Computed values

LiAlSeS (No. 9) by r²SCAN -> electron mass (along a) 0.39 m_e, electron mass (along b) 0.40 m_e, electron mass (normal to the ab plane) 0.50 m_e
Sr3TiO5 (I4/mcm) by r²SCAN -> electron mass (in the ab plane) 1.8 m_e, electron mass (along c) 1.0 m_e
Tl<sub>2</sub>MnFeCl<sub>6</sub> (No. 12) by r2SCAN+U+rVV10 -> electron mass (at 14° from the normal to the ab plane) 0.98 m_e, electron mass (along b) 1.0 m_e, electron mass (at 14° from a) 1.1 m_e
BaNdAgS<sub>3</sub> (No. 63) by r2SCAN+rVV10 -> electron mass (along a) 0.44 m_e, electron mass (along b) 0.97 m_e, electron mass (along c) 1.1 m_e
Y<sub>2</sub>SiO<sub>4</sub>(CO<sub>3</sub>) (No. 2) by r²SCAN -> electron mass (at 39° from the normal to the bc plane) 2.7 m_e, electron mass (at 42° from b) 4.5 m_e, electron mass (at 24° from c) 6.4 m_e
TlAg(CO3)2 (R-3) by r²SCAN -> electron mass (in the ab plane) 0.59 m_e, electron mass (along c) 3.2 m_e
KCdCl<sub>2</sub>F (No. 11) by r2SCAN+rVV10 -> electron mass (along b) 0.40 m_e, electron mass (at 4° from [10−1]) 0.54 m_e, electron mass (at 3° from [101]) 0.58 m_e
PbMn<sub>5</sub>Cl<sub>12</sub> (No. 12) by r2SCAN+U+rVV10 -> electron mass (along b) 1.4 m_e, electron mass (along a) 1.4 m_e
Sr<sub>2</sub>FeRuO<sub>6</sub> (No. 12) by r2SCAN+U -> electron mass (at 4° from c) 1.5 m_e, electron mass (at 4° from the normal to the bc plane) 2.4 m_e, electron mass (along b) 4.4 m_e
C<sub>22</sub>H<sub>14</sub>Br<sub>2</sub>F<sub>4</sub>N<sub>6</sub>O<sub>2</sub>Zn (No. 5) by r2SCAN+rVV10 -> electron mass (along a) 3.3 m_e, electron mass (along b) 16 m_e
RbYTiS4 (P21/m) by r2SCAN+rVV10 -> electron mass (along b) 1.1 m_e, electron mass (at 6° from the normal to the ab plane) 5.6 m_e, electron mass (at 6° from a) 6.4 m_e
Ca4MnN4 (Pnma) by r²SCAN -> electron mass (along a) 6.9 m_e, electron mass (along b) 8.8 m_e
K<sub>4</sub>Br<sub>2</sub>ClF (No. 74) by r2SCAN+rVV10 -> electron mass (along b) 0.43 m_e, electron mass (along c) 0.46 m_e, electron mass (along a) 0.47 m_e
Tl2ErInI6 (R3) by r2SCAN+rVV10 -> electron mass (in the ab plane) 2.1 m_e, electron mass (along c) 1.1 m_e
NaSrInCl<sub>6</sub> (No. 163) by r2SCAN+rVV10 -> electron mass (in the ab plane) 0.86 m_e, electron mass (along c) 0.82 m_e
calcium hexaaluminate (No. 194) by r²SCAN -> electron mass (in the ab plane) 0.42 m_e, electron mass (along c) 0.54 m_e